rutile germania, substitutional gallium impurity at the germanium site (Ga$_\text{Ge}$), in the growth that favours it most | r2SCAN with HSE06 band edges (remark: further charges may be stable) | formation energy with Fermi level at valence band top (charge 0) 1.90 eV | formation energy with Fermi level at valence band top (charge -1) 2.56 eV
Ca$_2$CuAl$_7$ [P$\bar{4}$m2, No. 115] | r2SCAN | quadrupole coupling size (Cu) 8.80 MHz | highest NQR line (Cu) 4.40 MHz
ordered HfSe$_{0.5}$S$_{1.5}$ [P$\bar{3}$m1, No. 164] | r2SCAN+rVV10 | mean on site force constant (Hf) 182 N/m | mean on site force constant (Se) 132 N/m | mean on site force constant (S) 137 N/m
CuPdSbS$_3$ [P2$_1$2$_1$2$_1$, No. 19] | r2SCAN | energy above hull 0.0 meV/atom | cohesive energy 3.64 eV/atom | density 5.35 g/cm³ | formation energy with spin-orbit coupling -0.405 eV/atom
TaCu5 [P-62m], +3% uniaxial strain along [0001] | TPSS | density of states within about 0.2 eV of the Fermi level 0.393 states/eV per atom
La$_2$Co$_2$Al [C2/c, No. 15] | r2SCAN | largest spin moment within a sphere 1.08 μB | best other order less best altermagnet -11 meV per magnetic atom
SrMgRhCu [R3m, No. 160] | r2SCAN | states at the Fermi level per eV per atom of its element (Sr 4d) 0.43 | states at the Fermi level per eV per atom of its element (Rh 4d) 0.54 | states at the Fermi level per eV per atom of its element (Cu 3d) 0.089
Pd$_{12}$Zn$_3$In [P4/mmm, No. 123] | r2SCAN | wavelength (dip in reflectance) 740 nm | reflectance (dip in reflectance) 59 %